Simulation summary

[PET-OMAD-S (machine-learned potential)] BiGaSe3 (P21/m): volume of the unit cell = 302.2 Å³, number of atoms in the cell = 10, volume per atom = 30.22 Å³
[DFT (r2SCAN)] BiNiTe (P2_13): volume of the unit cell (Z = 4) = 270.5 Å³
[DFT-PBEsol] WRu3 (Pm-3m): volume of the unit cell (4 atoms) = 55.62 Å³
[mBEEF] Cd2Si2PSbAs2 (C2): volume of the unit cell (16 atoms) = 393.3 Å³, volume per atom = 24.58 Å³
[DFT-PBE] TiNbAl6 (P4/mmm): volume of the unit cell (Z = 1) = 128.0 Å³
[MACE-MPA-0 (machine-learned potential)] Zr2N (P-3m1): volume of the unit cell (3 atoms) = 49.06 Å³, volume per atom = 16.35 Å³
[DFT (LDA)] Sb2Te3 (antimony telluride) (C2/m): volume of the unit cell (20 atoms) = 603.5 Å³, volume per atom = 30.18 Å³
[hybrid DFT (HSE06)] Ac4N2Te3 (C2/m): volume of the unit cell = 576.3 Å³, number of atoms in the cell = 18
[DFT (r2SCAN)] Ni3Sb (Pmmn): volume of the unit cell (Z = 2) = 100.2 Å³
[DFT-PBEsol] LiFeO2 (lithium iron(III) oxide) (I4_1/amd): volume of the unit cell = 129.0 Å³, number of formula units Z = 4
[DFT (r2SCAN)] La2TiO4S (Imm2): volume of the unit cell (16 atoms) = 289.0 Å³, volume per atom = 18.06 Å³
[GAM] Ga4As3Bi (P-43m): volume of the unit cell = 220.0 Å³, number of atoms in the cell = 8
[WC] half-Heusler YNiBi (F-43m): volume of the unit cell = 261.4 Å³, number of atoms in the cell = 12, volume per atom = 21.79 Å³
[DFT (r2SCAN)] Ba2YbOsO6 (Fm-3m): volume of the unit cell = 576.0 Å³, number of formula units Z = 4
[r2SCAN+D4] GeTaF9 (R-3): volume of the unit cell (hexagonal axes, 66 atoms) = 860.0 Å³
[PET-OMAD-S (machine-learned potential)] Sn2ZrGeS4Se4 (C2): volume of the unit cell = 675.9 Å³, number of formula units Z = 2